First-principles data

[r2SCAN] CdTe (#61), (001) surface: surface energy σ = 0.18 J/m²